Computed values

[r²SCAN] GaScGe₂ [P4/mmm]: energy above hull = 131 meV/atom, cohesive energy = 3.99 eV/atom, states at Fermi level = 0.38 per eV per atom, unenhanced Sommerfeld coefficient = 3.56 mJ/(mol K²), density = 6.10 g/cm³
[r²SCAN] Ga₅AuSc₆ [Cmmm]: energy above hull = 48 meV/atom, cohesive energy = 4.15 eV/atom, states at Fermi level = 0.58 per eV per atom, unenhanced Sommerfeld coefficient = 16.3 mJ/(mol K²), density = 5.98 g/cm³, formation energy with spin-orbit coupling = -0.670 eV/atom
[r²SCAN] TiHf₄Sc₃N₈ [R3̄m]: energy above hull = 19 meV/atom, cohesive energy = 7.08 eV/atom, states at Fermi level = 0.26 per eV per atom, unenhanced Sommerfeld coefficient = 9.9 mJ/(mol K²), density = 9.31 g/cm³, formation energy with spin-orbit coupling = -2.045 eV/atom
[r²SCAN] AuV₁₂Ge₃ [Pmmm]: energy above hull = 7 meV/atom, cohesive energy = 4.76 eV/atom, states at Fermi level = 0.94 per eV per atom, unenhanced Sommerfeld coefficient = 35.4 mJ/(mol K²), density = 7.78 g/cm³, formation energy with spin-orbit coupling = -0.323 eV/atom
[r²SCAN] TaNbC [Pnma]: energy above hull = 17 meV/atom, cohesive energy = 7.96 eV/atom, states at Fermi level = 0.19 per eV per atom, unenhanced Sommerfeld coefficient = 1.35 mJ/(mol K²), density = 11.35 g/cm³, formation energy with spin-orbit coupling = -0.632 eV/atom
[r²SCAN+rVV10] Bi₂PtBa [Cmcm]: energy above hull = 0.0 meV/atom, cohesive energy = 4.12 eV/atom, states at Fermi level = 0.35 per eV per atom, unenhanced Sommerfeld coefficient = 3.28 mJ/(mol K²), density = 10.2 g/cm³, formation energy with spin-orbit coupling = -0.706 eV/atom
[r²SCAN] Pd₆Mn₂B [P4/mmm]: energy above hull = 66 meV/atom, cohesive energy = 4.52 eV/atom, states at Fermi level = 0.20 per eV per atom, unenhanced Sommerfeld coefficient = 4.23 mJ/(mol K²), density = 9.69 g/cm³
[r²SCAN] Al₄Au₃Ac₂Ge [P4̄m2]: energy above hull = 0.0 meV/atom, cohesive energy = 4.31 eV/atom, states at Fermi level = 0.36 per eV per atom, unenhanced Sommerfeld coefficient = 8.5 mJ/(mol K²), density = 9.38 g/cm³, formation energy with spin-orbit coupling = -0.780 eV/atom
[r²SCAN] La₆C₂NS₃ [C2/m]: energy above hull = 28 meV/atom, cohesive energy = 5.93 eV/atom, states at Fermi level = 0.20 per eV per atom, unenhanced Sommerfeld coefficient = 5.6 mJ/(mol K²), density = 5.82 g/cm³
[r²SCAN] BaRhPtGe2 [I-4m2]: energy above hull = 47 meV/atom, cohesive energy = 4.97 eV/atom, states at Fermi level = 0.43 per eV per atom, unenhanced Sommerfeld coefficient = 5.05 mJ/(mol K²), density = 8.77 g/cm³, formation energy with spin-orbit coupling = -0.780 eV/atom
[r²SCAN] BiCu₃Pd₄ [P4/mmm]: energy above hull = 35 meV/atom, cohesive energy = 3.94 eV/atom, states at Fermi level = 0.34 per eV per atom, unenhanced Sommerfeld coefficient = 6.48 mJ/(mol K²), density = 11.54 g/cm³, formation energy with spin-orbit coupling = -0.113 eV/atom
[r²SCAN] AlGa₂Hf₆ [P6̄2m]: energy above hull = 67 meV/atom, cohesive energy = 5.63 eV/atom, states at Fermi level = 0.75 per eV per atom, unenhanced Sommerfeld coefficient = 16.02 mJ/(mol K²), density = 11.42 g/cm³, formation energy with spin-orbit coupling = -0.361 eV/atom
[r²SCAN] Rh₁₂FeCr₃ [P4/mmm]: energy above hull = 7 meV/atom, cohesive energy = 5.16 eV/atom, states at Fermi level = 0.91 per eV per atom, unenhanced Sommerfeld coefficient = 34.2 mJ/(mol K²), density = 11.09 g/cm³
[r²SCAN] ScNi2Zn [I4/mmm]: energy above hull = 49 meV/atom, cohesive energy = 4.10 eV/atom, states at Fermi level = 0.69 per eV per atom, unenhanced Sommerfeld coefficient = 6.48 mJ/(mol K²), density = 7.07 g/cm³
[r²SCAN] MgTiNi4 [F-43m]: energy above hull = 71 meV/atom, cohesive energy = 4.46 eV/atom, states at Fermi level = 0.57 per eV per atom, unenhanced Sommerfeld coefficient = 8.10 mJ/(mol K²), density = 6.87 g/cm³
[r²SCAN] PtRhMoTa [Pmmm]: energy above hull = 50 meV/atom, cohesive energy = 6.68 eV/atom, states at Fermi level = 0.44 per eV per atom, unenhanced Sommerfeld coefficient = 4.20 mJ/(mol K²), density = 15.6 g/cm³, formation energy with spin-orbit coupling = -0.501 eV/atom
[r²SCAN] Ag₄MgY [C2/m]: energy above hull = 53 meV/atom, cohesive energy = 3.08 eV/atom, states at Fermi level = 0.42 per eV per atom, unenhanced Sommerfeld coefficient = 5.88 mJ/(mol K²), density = 7.67 g/cm³
[r²SCAN] GaPt₃Sr₂Si₄ [P4̄m2]: energy above hull = 12 meV/atom, cohesive energy = 5.06 eV/atom, states at Fermi level = 0.34 per eV per atom, unenhanced Sommerfeld coefficient = 8.1 mJ/(mol K²), density = 8.46 g/cm³, formation energy with spin-orbit coupling = -0.838 eV/atom
[r²SCAN] Au₃Mg [P6₃/mmc]: energy above hull = 6 meV/atom, cohesive energy = 3.40 eV/atom, states at Fermi level = 0.26 per eV per atom, unenhanced Sommerfeld coefficient = 2.48 mJ/(mol K²), density = 14.76 g/cm³, formation energy with spin-orbit coupling = -0.413 eV/atom
[r²SCAN] Ru₄Fe₂Y₃ [P1̄]: energy above hull = 0.0 meV/atom, cohesive energy = 5.46 eV/atom, states at Fermi level = 0.82 per eV per atom, unenhanced Sommerfeld coefficient = 17.28 mJ/(mol K²), density = 8.30 g/cm³
[r²SCAN+U+rVV10] MnCuRb₂I₆ [Cm]: energy above hull = 58 meV/atom, states at Fermi level = 0.10 per eV per atom, unenhanced Sommerfeld coefficient = 2.2 mJ/(mol K²), density = 4.62 g/cm³, formation energy with spin-orbit coupling = -0.932 eV/atom
[r²SCAN] InSr₂GeS₅ [Cmc2₁]: energy above hull = 63 meV/atom, cohesive energy = 4.13 eV/atom, states at Fermi level = 0.06 per eV per atom, unenhanced Sommerfeld coefficient = 1.26 mJ/(mol K²), density = 4.07 g/cm³
[r²SCAN] YPt2Ge2 [C2/m]: energy above hull = 38 meV/atom, cohesive energy = 5.56 eV/atom, states at Fermi level = 0.35 per eV per atom, unenhanced Sommerfeld coefficient = 4.15 mJ/(mol K²), density = 11.14 g/cm³, formation energy with spin-orbit coupling = -0.892 eV/atom
[r²SCAN] RuPtO₄ [Cmmm]: energy above hull = 7 meV/atom, cohesive energy = 4.81 eV/atom, states at Fermi level = 0.06 per eV per atom, unenhanced Sommerfeld coefficient = 0.78 mJ/(mol K²), density = 9.30 g/cm³, formation energy with spin-orbit coupling = -0.940 eV/atom
[r²SCAN] LaCuZn2 [Cmcm]: energy above hull = 21 meV/atom, cohesive energy = 3.00 eV/atom, states at Fermi level = 0.42 per eV per atom, unenhanced Sommerfeld coefficient = 3.92 mJ/(mol K²), density = 7.29 g/cm³
[r²SCAN] Ga₂Co₃Y [P6/mmm]: energy above hull = 76 meV/atom, cohesive energy = 4.31 eV/atom, states at Fermi level = 0.56 per eV per atom, unenhanced Sommerfeld coefficient = 7.92 mJ/(mol K²), density = 7.57 g/cm³
[r²SCAN] AgMg₃Sr₂ [R3̄m]: energy above hull = 44 meV/atom, cohesive energy = 2.06 eV/atom, states at Fermi level = 0.68 per eV per atom, unenhanced Sommerfeld coefficient = 9.60 mJ/(mol K²), density = 3.39 g/cm³
[r²SCAN] Al₄Au₈Sr [I4/mmm]: energy above hull = 26 meV/atom, cohesive energy = 3.81 eV/atom, states at Fermi level = 0.33 per eV per atom, unenhanced Sommerfeld coefficient = 10.3 mJ/(mol K²), density = 12.57 g/cm³, formation energy with spin-orbit coupling = -0.473 eV/atom
[r²SCAN] ZrPt2Ag [I4/mmm]: energy above hull = 63 meV/atom, cohesive energy = 5.78 eV/atom, states at Fermi level = 0.36 per eV per atom, unenhanced Sommerfeld coefficient = 3.36 mJ/(mol K²), density = 14.56 g/cm³, formation energy with spin-orbit coupling = -0.778 eV/atom
[r²SCAN] MnAg₆F₁₂ [R3̄]: energy above hull = 7 meV/atom, cohesive energy = 3.28 eV/atom, states at Fermi level = 0.40 per eV per atom, unenhanced Sommerfeld coefficient = 18.1 mJ/(mol K²), density = 5.59 g/cm³
[r²SCAN] Pt₂Rh₃Ti₄ [C2/m]: energy above hull = 85 meV/atom, cohesive energy = 5.99 eV/atom, states at Fermi level = 0.59 per eV per atom, unenhanced Sommerfeld coefficient = 12.51 mJ/(mol K²), density = 10.9 g/cm³, formation energy with spin-orbit coupling = -0.824 eV/atom
[r²SCAN+rVV10] InY₆As₂Te₃ [C2/m]: energy above hull = 48 meV/atom, cohesive energy = 5.05 eV/atom, states at Fermi level = 0.31 per eV per atom, unenhanced Sommerfeld coefficient = 8.8 mJ/(mol K²), density = 5.91 g/cm³, formation energy with spin-orbit coupling = -1.523 eV/atom